Simulation summary

compound & space group & method & work function [eV] \\
\hline
(10-12) Zr3TiN4 surface & P-3m1, No. 164 & r2SCAN & 3.78 \\
(11-20) BaFe2Al9 surface & P6/mmm, No. 191 & r2SCAN & 3.90 \\